{"compound": "trigonal Pb3SeTe2", "space_group": "P-3m1", "method": "PET-OMAD-S (machine-learned potential)", "lowest optical phonon at the zone centre (negative if imaginary) [cm⁻¹]": 42.62, "mean linear thermal expansion coefficient at 300 K [10⁻⁶/K]": 18.95, "thermal expansion coefficient across the c axis at 300 K [10⁻⁶/K]": -3.097, "thermal expansion coefficient along the c axis at 300 K [10⁻⁶/K]": 63.05, "mean Grüneisen parameter at 300 K": 1.877, "heat capacity at constant pressure at 300 K [J/(mol K)]": 152.82}
{"compound": "anti-NiAs-type NNb", "system": "5 GPa", "method": "r²SCAN", "lowest optical phonon at the zone centre (negative if imaginary) [cm⁻¹]": 179.7, "mean linear thermal expansion coefficient at 300 K [10⁻⁶/K]": 4.390, "thermal expansion coefficient across the c axis at 300 K [10⁻⁶/K]": 5.552, "thermal expansion coefficient along the c axis at 300 K [10⁻⁶/K]": 2.066, "mean Grüneisen parameter at 300 K": 1.618, "heat capacity at constant pressure at 300 K [J/(mol K)]": 36.84, "experiment": "NNb (cubic, Fm-3m) at ambient pressure: linear thermal expansion coefficient 10.1 10⁻⁶/K (293 to 1273 K), heat capacity 45 J/(mol K)"}